According to r2SCAN, HfPtZn2 [F-43m] has a states at Fermi level with spin-orbit coupling of 0.39 per eV per atom and a cohesive energy with spin-orbit coupling of 4.14 eV/atom.
At the r2SCAN level, La2GaAlO6 [C2/m] shows a field gradient Vzz (La) of -6.61 ×10²¹ V/m², a field gradient's asymmetry (La) of 0.69, a quadrupole coupling size (La) of 32.9 MHz, a highest NQR line (La) of 6.70 MHz, a field gradient Vzz (Ga) of -0.32 ×10²¹ V/m² and a field gradient's asymmetry (Ga) of 0.80.
At the r2SCAN level, a neutral vacant fluorine site (Va_F) (2-fold site) in K2NaCdF6 [I4/m] (30-atom cell) shows a mean outward shift of the defect site's first shell of neighbours of 0.113 Å and a largest shift of a host atom of 0.243 Å.
According to MS2, 3R-copper aluminum oxide has an onset of strong absorption (10 per μm) of 2.500 eV, a reflectance at 589 nm of 22.62 %, a refractive index at 589 nm of 2.814, an extinction coefficient at 589 nm of 0.000, a refractive index at 193 nm of 1.620 and an extinction coefficient at 193 nm of 0.786.
According to r2SCAN+rVV10, Rb2TmInI6 [R-3] has a distance to the next valence band of 0.79 eV.
According to HSE06, K2InSbI6 [R3] has a calculated smallest direct gap of 1.373 eV and a hole mass (harmonic mean over directions) of 0.176 m_e.
At the r2SCAN+U level, Mn2(CO3)3 [P1] shows a hole mass (at 10° from b) of 2.5 m_e, a hole mass (at 14° from the normal to the ab plane) of 8.6 m_e and a hole mass (at 13° from the normal to the bc plane) of 30 m_e.
According to r2SCAN, Zr10VBi5 [I422] has an electrons per atom (filled shells, Bi 6p) of 3.6 and a band centre from the Fermi level (filled shells, Bi 6p) of -3.62 eV.
At the EAM (force field) level, Pd7Au [C2/m] shows a transverse speed of sound in a polycrystal of 1.840 km/s and an elastic Debye temperature of 250.8 K.
At the PBEsol level, Cd4SSe3 [Amm2] shows a bulk modulus of 55 GPa.
At the HSE06 level, chlorine on the oxygen site (Cl_O) in amorphous ZnSnO3 (remark: this method failed its lab check; a learned potential made the glass; only 3 of 6 sites gave a value; often metastable; the carrier often lies away from the defect) shows a standard deviation over sites of the transition level above valence band (+1/0) of 0.02 eV.
According to r2SCAN, layered lithium cobalt oxide [R-3m] (+3.6% uniaxial strain along [1-100], other dimensions held) has a mean distance to the nearest neighbour of 1.968 Å, a shortest distance from Co to its first shell of neighbours of 1.925 Å and a longest distance from Co to its first shell of neighbours of 1.945 Å.
At the r2SCAN level, Y10Ga3Te3 [P-62m] shows a states at Fermi level with spin-orbit coupling of 0.59 per eV per atom.
At the r2SCAN level, a neutral vacant yttrium site (Va_Y) (next to 3 Sb and 3 Te) in Y8Sb3PTe4 [R-3m] (32-atom cell) shows a mean outward shift of the defect site's first shell of neighbours of -0.061 Å and a largest shift of a host atom of 0.083 Å.
At the r2SCAN+rVV10 level, C28H24N2O2S [C2] shows an energy above hull of 192 meV/atom, a cohesive energy of 5.15 eV/atom and a density of 1.40 g/cm³.
According to r2SCAN, Hf4Mo2C3As3 [C2/c] has a states at Fermi level with spin-orbit coupling of 0.27 per eV per atom.
At the LDA level, CdI2-type hafnium disulfide (-2% uniaxial strain along [0001]) shows a mean electron mass of 0.56 m_e.
At the r2SCAN with HSE06 band edges level, the hydrogen interstitial (H_i) in black zinc diphosphide (in the growth that favours it most) shows a formation energy with Fermi level at valence band top (charge +1) of 1.03 eV, a formation energy with Fermi level at valence band top (charge 0) of 2.29 eV and a formation energy with Fermi level at valence band top (charge -1) of 2.79 eV.
According to r2SCAN+rVV10, the (11-20) surface plane of Eu4OBr6 [P63mc] (terminated by Br (out of EuBr2) over EuBr (out of EuBr2) and Eu2OBr2) has a moment within spheres of topmost atoms (Eu) of 6.70 μB.
At the r2SCAN level, RhIr2Ga6 [P-3m1] shows a shear modulus of 26.4 GPa, a Young's modulus of 74.8 GPa, a Poisson ratio of 0.41, a density of 9.93 g/cm³, a hydrostatic bulk modulus of 146 GPa and a universal anisotropy index of 0.48.
According to r2SCAN, the (10-12) surface of YScO3 [P63/mmc] (ending in half a plane of O over ScO, from the bulk band edges) has a surface electron affinity of 2.6 eV.
At the r2SCAN level, Bi2Ge2O7 [C2/m] shows a volume of 15 Å³/atom.
According to r2SCAN, GaPO3Se [P1] (remark: signs depend on the cell's orientation) has a piezoelectric strain coefficient (d31) of 3.6 pC/N, a piezoelectric strain coefficient (d32) of 1.0 pC/N, a piezoelectric strain coefficient (d33) of -5.2 pC/N, a piezoelectric strain coefficient (d34) of -3.8 pC/N, a piezoelectric strain coefficient (d35) of 7.2 pC/N and a piezoelectric strain coefficient (d36) of -6.1 pC/N.
According to r2SCAN, Rb2MnSe3 [Cmcm] (remark: the magnetic order is undecided) has a largest atomic moment of 3.24 μB, a magnetisation of 0.19 T, a size of the spin polarisation at Fermi level of 97 % and a lead of parallel spins over the best other order of 1 meV per magnetic atom.